formula  symmetry  method  result
Cd2SnGeP4  Ama2  DFT-r2SCAN  unit cell volume (32 atoms) 778.9 Å³
SrSn3Te4  Pm-3m  DFT-PBEsol  unit-cell volume (8 atoms) 260.2 Å³